First-principles data

YZrN2 (R-3m); r²SCAN; volume of the unit cell (hexagonal axes): 157.8 Å³; number of atoms in the cell: 12
M'-type gadolinium orthotantalate; r²SCAN; volume of the unit cell: 151.6 Å³; number of formula units Z: 2
ordered ZnS₀.₅Se₀.₅ (R3m); GGA-PBEsol; volume of the unit cell (hexagonal axes, 12 atoms): 249.5 Å³; volume per atom: 20.79 Å³
ZrMn₄Cu (F4̄3m); GGA-PBEsol; volume of the unit cell (Z = 4): 299.0 Å³; volume per atom: 12.46 Å³
Li₃CeAs₂ (P3̄m1); PET-OMat-S (machine-learned potential); volume of the unit cell: 111.4 Å³; number of atoms in the cell: 6
TiTa5Al2 (P-4m2); GGA-PBEsol; volume of the unit cell: 135.3 Å³; number of atoms in the cell: 8
Sc₄Hf₄BiAs₃ (I4mm); r²SCAN; volume of the unit cell: 501.9 Å³; number of atoms in the cell: 24
LaW2As5 (P-1); r²SCAN+rVV10; volume of the unit cell: 336.2 Å³; number of formula units Z: 2; volume per atom: 21.01 Å³
layered perovskite strontium pyroniobate (Cmc2₁); B3LYP; volume of the unit cell: 629.2 Å³; number of atoms in the cell: 44
bismuthinite (bismuth sulphide); PET-OMAD-S+D3(BJ) (machine-learned potential); volume of the unit cell: 457.9 Å³; number of formula units Z: 4
Al₄P₂SbAs (Pm); SevenNet-l3i5 (machine-learned potential); volume of the unit cell: 189.4 Å³; number of formula units Z: 1; volume per atom: 23.68 Å³
KRb₂Sc₃Te₆ (Cm); r²SCAN; volume of the unit cell: 813.9 Å³; number of atoms in the cell: 24; volume per atom: 33.91 Å³
TiGeSe3 (Pnma); r²SCAN+rVV10; volume of the unit cell: 474.4 Å³; number of formula units Z: 4
Bi₂InSe₄I (R3m); r²SCAN; volume of the unit cell (hexagonal axes): 787.9 Å³; number of formula units Z: 3; volume per atom: 32.83 Å³
LaPtI (P3̄m1); PET-MAD-S 1.6+D3(BJ) (machine-learned potential) (remark: doubtful: it relaxed to a cell whose proportions differ from the given one's by over 8%); volume of the unit cell: 192.8 Å³; number of formula units Z: 2
delta-titanium(II) hydride (Fm3̄m); SevenNet-0 (machine-learned potential); volume of the unit cell (Z = 4): 86.54 Å³; volume per atom: 7.212 Å³
Sc₃TaPd₁₂ (P4/mmm); r²SCAN; volume of the unit cell: 248.8 Å³; number of atoms in the cell: 16
KCa₃NbN₄ (I4₁/a); r²SCANh; volume of the unit cell: 2628 Å³; number of formula units Z: 16
Sc₄RhAu₂Ga (R3̄m); GGA-PBEsol; volume of the unit cell (hexagonal axes, Z = 3): 435.5 Å³; volume per atom: 18.15 Å³
USbSe (P4/nmm); MACE-MPA-0 (machine-learned potential); volume of the unit cell: 149.6 Å³; number of atoms in the cell: 6
HfPd₂ (P6₂22); r²SCAN; volume of the unit cell: 150.7 Å³; number of formula units Z: 3
Rb3Ga4SbBr12 (I23); r²SCAN+rVV10; volume of the unit cell (Z = 2): 1330 Å³
SrRu₂O₆ (R32); r²SCAN; volume of the unit cell (hexagonal axes): 335.1 Å³; number of atoms in the cell: 27
BSeS (P1̄); HSE06+D3; volume of the unit cell: 148.8 Å³; number of atoms in the cell: 6; volume per atom: 24.80 Å³
Ta₄Co₃Au₂ (I4/mmm); r²SCAN; volume of the unit cell (18 atoms): 278.8 Å³
Sr₃Hg₂P₄ (C2/m); GGA-PBEsol; volume of the unit cell (18 atoms): 431.7 Å³; volume per atom: 23.98 Å³
CaCo₂Si₂ (I4/mmm); MACE-MPA-0 (machine-learned potential); volume of the unit cell: 150.8 Å³; number of atoms in the cell: 10
TaW₂Ru (C2/m); r²SCAN; volume of the unit cell (8 atoms): 126.3 Å³
CoPd₅Si₃ (I4̄m2); BEEF-vdW; volume of the unit cell: 275.0 Å³; number of atoms in the cell: 18
TaRu₂Al (I4̄m2); LDA; volume of the unit cell (Z = 2): 113.7 Å³
Te₄S₂O₁₃ (Pm); r²SCAN+D4; volume of the unit cell: 288.2 Å³; number of formula units Z: 1
Ge₅C (I4̄m2); GGA-PBEsol; volume of the unit cell (Z = 2): 225.3 Å³